At the HSE06 level, substitutional S on the O site in ZrO2 glass (mean over sites) (remark: this method missed its lab check; a learned potential made the glass) shows a vertical level position in the gap measured from EV, charge change +2 to +1 of 4.93 eV, a vertical transition level (+2 → +1), depth below the conduction band minimum of 0.32 eV, a vertical level position in the gap measured from EV, charge change +1 to +2 of 0.74 eV, a vertical transition level (+1 → +2), depth below the conduction band minimum of 4.46 eV, a vertical level position in the gap measured from EV, charge change +1 to 0 of 3.54 eV and a vertical transition level (+1 → 0), depth below the conduction band minimum of 1.67 eV.